* RbFeZrS$_3$ (#63): DFT (r2SCAN) calculated whole band gap of the insulating spin 1.11 eV